Calculations on Si substituting for Al (site 2 of 3) in In<sub>4</sub>Al<sub>3</sub>P<sub>3</sub>As<sub>4</sub> (No. 8) (sublattice concentration 1/9) with GAM (remark: doubtful: it includes the strain energy of another functional's geometry) yield a substitution energy E<sub>sub</sub> of 0.81 eV.

Calculations on triiron silicide (No. 225) (-2.4% axial strain in the [001] direction) with hybrid DFT (HSE06) yield a DOS near E<sub>F</sub> (about ±0.2 eV) of 0.271 states/eV per atom, a DOS spin polarization near E<sub>F</sub> of -13.09 % and a largest atomic spin magnetic moment of 2.950 μB. When unstrained Fe3Si (D0_3 (AlFe3 type), Fm-3m) is measured, the ordered moment is 2.2 μB (for Fe, 0 K, C site).

Calculations on scandium vanadium germanide (ScVGe) (No. 129) with DFT (r2SCAN) yield a B<sub>0</sub> of 121 GPa.

With HSE06 + spin-orbit coupling, we obtain for hole-type charge carriers in indium molybdenum selenide (InMo<sub>3</sub>Se<sub>3</sub>) (No. 176) a Seebeck coefficient at 900 K and a carrier concentration of 1e+18 cm⁻³ of -1 μV K⁻¹, a Seebeck coefficient at 900 K and a carrier concentration of 1e+19 cm⁻³ of -1 μV K⁻¹ and a Seebeck coefficient at 900 K and a carrier concentration of 1e+20 cm⁻³ of -2 μV K⁻¹.

With DFT-LDA, we obtain for NaKSeO<sub>4</sub> (No. 82) (remark: doubtful: it includes the strain energy of another functional's geometry) a formation energy per atom of -1.54 eV per atom.

Calculations on magnesium aluminum vanadium oxide (MgAlVO<sub>4</sub>) (No. 74) with r2SCAN + spin-orbit coupling yield a μ<sub>orb</sub> of V (spins ∥ [−0.02 0 1]) of -0.038 μB and an orbital magnetic moment of vanadium with spins along the b axis of -0.028 μB.

With DFT (r2SCAN), we obtain for ytterbium tungsten oxide (Yb<sub>2</sub>WO<sub>6</sub>) (No. 13) a N<sub>v</sub> at room temperature of 3.4e+20 cm⁻³, a VB1–VB2 splitting in the spin channel of the VBM of 0.00 eV and a separation of the valence-band edges of the two spin channels of 0.48 eV.

With DFT (r2SCAN), we obtain for MgAg5Sn (C2/c) a volume of 18.8 Å^3/atom.

With r2SCAN+rVV10 shifted to the HSE06 gap, we obtain for thallium iridium chloride (TlIrCl<sub>6</sub>) (No. 5) a calculated absorption onset relative to the band gap of 0.12 eV, a direct absorption edge (α = 10 μm⁻¹) of 2.44 eV, a 589 nm absorption coefficient due to k-conserving transitions of 0.00 per μm and a theoretical maximum power conversion efficiency of a 0.5 μm thick solar cell from direct absorption of 15.3 %.

Calculations on rubidium magnesium indium phosphide (RbMgInP<sub>2</sub>) (No. 12) with r2SCAN + spin-orbit coupling yield a spin splitting ΔE<sub>VB</sub> of 0.00 meV, a valence-band spin-splitting coefficient α of 0.00 eV Å, a conduction-band spin splitting Δ<sub>c</sub> of 0.00 meV and a CB spin-splitting coefficient α of 0.00 eV Å.

With DFT (r2SCAN), we obtain for the Cr-Rh-Ir compound Cr<sub>2</sub>Rh<sub>3</sub>Ir<sub>3</sub> (No. 187) a density of states at the Fermi energy including spin-orbit interaction of 0.89 per eV per atom and a cohesion energy calculated with SO coupling of 5.42 eV per atom.

With Boltzmann equation in the hybrid HSE06, we obtain for Zn<sub>2</sub>TeS (No. 122) (temperature: 300) an average κ<sub>L</sub> at room temperature (HSE06, BTE) of 13.64 W m-1 K-1, a HSE06-BTE phonon thermal conductivity at room temperature, minimised over all directions of 13.48 W m-1 K-1, a lattice thermal conductivity anisotropy ratio κ<sub>max</sub>/κ<sub>min</sub> at room temperature (BTE, HSE06) of 1.03, a HSE06 average phonon linewidth-to-frequency ratio at room temperature of 1.6 % and a wave-like tunneling fraction of κ<sub>L</sub> at room temperature from the Boltzmann transport equation with HSE06 of 0.95 %.

With DFT (r2SCAN), we obtain for the (20-1) facet of Ce-Ni-Al compound Ce<sub>4</sub>Ni<sub>6</sub>Al<sub>23</sub> (No. 12) (top layer Al, then Al and Al and, on the other side, top layer Al, then CeNi, Al and Ce) an average surface energy of 1.55 J/m^2 and a mean tensile surface stress τ (in-plane average) of 0.9 N/m.

With MACE-MPA-0 (machine-learned potential), we obtain for SrNbPO<sub>2</sub> (No. 123) a C44 of 31.62 GPa, a ν<sub>H</sub> of 0.310, a speed of sound (longitudinal, polycrystalline) of 6.234 km s⁻¹, a speed of sound (shear waves, polycrystal) of 3.271 km s⁻¹ and a Θ<sub>D</sub> (elastic) of 423.0 K.

With DFT (r2SCAN), we obtain for copper iridium oxide (Cu<sub>2</sub>IrO<sub>5</sub>) (No. 52) a formation energy per atom of -0.70 eV per atom.

With hybrid DFT (HSE06), we obtain for LiPSe<sub>2</sub> (No. 9) a calculated minimum direct band gap of 1.67 eV and a calculated band gap with SOC of 1.55 eV.

With DFT (r2SCAN), we obtain for La5PdGe2 (Pbam) an unscreened Drude plasma energy of 1.62 eV, a smallest eigenvalue of the unscreened plasma frequency tensor of 1.23 eV, a lowest plasmon energy ħω_pl of 12.28 eV, a −Re(ε)/Im(ε) at a wavelength of 633 nm of 0.03, a total solar absorptance of an opaque surface of 46 % and a light transmittance τ<sub>v</sub> of a 10 nm layer of 29 %.

With DFT (r2SCAN), we obtain for Heusler Ni<sub>2</sub>MnGe (No. 225) an Im ε<sub>inter</sub> at ħω = 0.5 eV of 22, an Im ε<sub>inter</sub> at ħω = 0.75 eV of 12, an Im ε<sub>inter</sub> at ħω = 1 eV of 9.3, an Im ε<sub>inter</sub> at ħω = 1.25 eV of 9.7, an Im ε<sub>inter</sub> at ħω = 1.5 eV of 8.2 and an Im ε<sub>inter</sub> at ħω = 2 eV of 14.

With DFT (r2SCAN), we obtain for tin(II) oxide carbodiimide (No. 56) a conduction-band effective mass of 0.51 m₀.

Calculations on CdSiF6 (R-3) with HSE06+BSE yield an E<sub>b</sub>^exc of the direct-exciton ground state of 1.847 eV, a lowest optically allowed excitonic transition energy of 6.354 eV and a n(589 nm) with excitonic effects of 1.467.

Calculations on CePuAs2 (P4/mmm) with r2SCAN+rVV10 yield a g(E<sub>F</sub>) of 0.75 per eV per atom.

Calculations on scandium gallium aluminum nitride (ScGa<sub>2</sub>AlN<sub>4</sub>) (No. 38) (-0.75% axial strain in the [100] direction) with MACE-MPA-0 (machine-learned potential) yield an E<sub>strain</sub> of 0.483 meV per atom and a uniaxial normal stress (compression negative) of -1.712 GPa.

Calculations on strontium niobium oxide (SrNb<sub>2</sub>O<sub>4</sub>) (No. 57) with BSE on r2SCAN yield an O K-edge linear dichroism of 1.39 Mb and an E<sub>CBM</sub> − E<sub>peak</sub> for the first O K-edge XANES peak (BSE) of 0.1 eV.

With r2SCAN+rVV10 with HSE06 band edges, we obtain for the V<sub>2</sub>AlC(0001)/LaTaO<sub>4</sub>(001) interface (remark: this method failed a lab check: a barrier's change between two metals on one substrate) an electron injection barrier of 1.29 eV and a hole injection barrier of 3.71 eV.